Simulation summary

formula; symmetry; theory; minimum Pt–Ge interatomic distance [Å]; closest Ge–Ge contact distance [Å]; minimum In–Ge interatomic distance [Å]; minimum Y–Ge interatomic distance [Å]
Y4PtInGe4; C2/m, No. 12; DFT (r2SCAN); 2.49; 2.58; 2.85; 2.96